Simulation summary

formula  symmetry  method  result
Zn4PdPt5  P4/mmm, No. 123  DFT (PBEsol)  volume of the conventional unit cell (Z = 1) 141.4 Å³; volume per atom 14.14 Å³
Bi4Te2S  R-3m, No. 166  vdW-DF-cx  unit-cell volume (hexagonal axes, Z = 3) 666.8 Å³; volume per atom 31.75 Å³
Bi2PdCs2  Cmcm, No. 63  r2SCAN+rVV10  unit cell volume 774.6 Å³; number of atoms in the cell 20
Mg3GeSe4  I-42m  PET-OMAD-S (machine-learned potential)  unit cell volume 438.1 Å³; number of atoms in the cell 16
Al2Ca2Se3Te2  P-3m1, No. 164  vdW-DF  unit cell volume (Z = 1) 280.0 Å³
NpCsTeSe  R3m, No. 160  r2SCAN+rVV10  unit-cell volume (hexagonal axes, 12 atoms) 449.4 Å³
RhSbS3  P21/m  PET-MAD-S 1.6+D3(BJ) (machine-learned potential)  unit cell volume (Z = 2) 202.0 Å³; volume per atom 20.20 Å³
Ag3AuTe2  R32  PET-OMAD-S+D3(BJ) (machine-learned potential)  cell volume (hexagonal axes) 480.9 Å³; number of atoms in the cell 18
HfBr  R-3m, No. 166  r2SCAN+D4  volume of the conventional unit cell (hexagonal axes) 294.7 Å³; number of atoms in the cell 12; volume per atom 24.56 Å³
ZnGePSb  Cm, No. 8  hybrid DFT (HSE06)  unit-cell volume 195.0 Å³; number of atoms in the cell 8
ThO2  Fm-3m  AM05  cell volume (12 atoms) 172.4 Å³
TcNb3B2As2  P3m1, No. 156  DFT (r2SCAN)  unit cell volume 115.8 Å³; number of atoms in the cell 8